Computed values

According to r²SCAN+D3(BJ), HfZrV2Se8 (space group #12) (remark: another spin order may be lower) has a magnetic moment per formula unit of 2.26 μB.
At the PBEsol+SOC level, RaMnTeO6 (space group #149) (remark: another spin order may be lower) shows a total magnetic moment of 3.00 μB/formula unit.
According to r²SCAN0, zabuyelite (Li2CO3) (space group C2/c) has a magnetic moment of 0.00 μB/formula unit.
At the r2SCAN meta-GGA level, Ta2Ti3CN4 (space group #187) (remark: another spin order may be lower) shows a total magnetic moment of 3.18 μB per formula unit.